First-principles data

Calculations on Zn on Li's site in Li2PdO2 in Immm (in the growth that favours it most) with r2SCAN with HSE06 band edges (remark: further charges may be stable) yield a formation energy with Fermi level at valence band top (charge +1) of -0.25 eV and a formation energy with Fermi level at valence band top (charge 0) of 1.94 eV.